First-principles data

TiZnGaAl (Pmmm) was studied in DFT-r2SCAN, where its plasma energy equals 5.2 eV, its root mean square Fermi speed equals 0.74 ×10⁶ m/s, its coupling weighted logarithmic mean phonon energy equals 26 meV, its coupling weighted root mean square phonon energy equals 29 meV, its lambda times mean square phonon energy equals 130 meV² and its phonon energy below which half of lambda lies equals 30 meV.

ZrTe3 (zirconium tritelluride) (P21/m) was studied in PBEsol with spin–orbit coupling, where its plasma energy equals 3.7 eV, its root mean square Fermi speed equals 0.72 ×10⁶ m/s, its states of both spins at Fermi level equals 0.29 per eV per atom, its electron phonon coupling lambda equals 0.36, its transport electron phonon coupling equals 0.48 and its phonon energy below which half of the transport coupling lies equals 12 meV.

Within DFT-r2SCAN, antifluorite dirhodium phosphide is found to have a plasma energy of 6.9 eV, a root mean square Fermi speed of 0.91 ×10⁶ m/s, a states of both spins at Fermi level of 0.30 per eV per atom, an electron phonon coupling lambda of 0.18, a transport electron phonon coupling of 0.17 and a phonon energy below which half of the transport coupling lies of 20 meV.

Within DFT-r2SCAN, Y3Si5 (Fdd2) is found to have a plasma energy of 2.6 eV, a root mean square Fermi speed of 0.35 ×10⁶ m/s, a coupling weighted logarithmic mean phonon energy of 22 meV, a coupling weighted root mean square phonon energy of 27 meV, a lambda times mean square phonon energy of 340 meV² and a phonon energy below which half of lambda lies of 22 meV.

Within DFT-r2SCAN, Sc3Ni2Ga (P4/mmm) is found to have a plasma energy (a) of 5.3 eV and a plasma energy (c) of 4.0 eV.

HfMoP (P-62m) was studied in PBEsol with spin–orbit coupling, where its plasma energy equals 2.4 eV, its root mean square Fermi speed equals 0.30 ×10⁶ m/s, its states of both spins at Fermi level equals 0.36 per eV per atom, its electron phonon coupling lambda equals 0.24, its transport electron phonon coupling equals 0.25 and its phonon energy below which half of the transport coupling lies equals 22 meV.

Within DFT-r2SCAN, rock-salt yttrium monosulfide is found to have a plasma energy of 6.9 eV, a root mean square Fermi speed of 0.92 ×10⁶ m/s, a states of both spins at Fermi level of 0.45 per eV per atom, an electron phonon coupling lambda of 0.71, a transport electron phonon coupling of 1.01 and a phonon energy below which half of the transport coupling lies of 12 meV.

BaNiSn3 (I4mm) was studied in DFT-r2SCAN, where its plasma energy (a) equals 4.5 eV and its plasma energy (c) equals 3.6 eV.

A15 Mo3Sn was studied in DFT-r2SCAN, where its plasma energy equals 5.4 eV, its root mean square Fermi speed equals 0.57 ×10⁶ m/s, its coupling weighted logarithmic mean phonon energy equals 21 meV, its coupling weighted root mean square phonon energy equals 22 meV, its lambda times mean square phonon energy equals 240 meV² and its phonon energy below which half of lambda lies equals 23 meV.

Within DFT-r2SCAN, NaAlSi (P4/nmm) is found to have a plasma energy of 1.6 eV, a root mean square Fermi speed of 0.38 ×10⁶ m/s, a coupling weighted logarithmic mean phonon energy of 20 meV, a coupling weighted root mean square phonon energy of 26 meV, a lambda times mean square phonon energy of 200 meV² and a phonon energy below which half of lambda lies of 22 meV.

Within DFT-r2SCAN, orthorhombic ruthenium diboride is found to have a plasma energy (a) of 3.2 eV, a plasma energy (b) of 4.3 eV and a plasma energy (c) of 3.3 eV.

Within DFT-PBEsol, D019 Fe3Sn (P63/mmc) is found to have a plasma energy (carriers by spin, majority) of 3.4 eV, a states at Fermi level (carriers by spin, majority) of 0.36 per eV per atom, an electron phonon coupling lambda (carriers by spin, majority) of 0.24, a transport electron phonon coupling (carriers by spin, majority) of 0.29, a plasma energy (carriers by spin, minority) of 2.1 eV and a states at Fermi level (carriers by spin, minority) of 0.33 per eV per atom.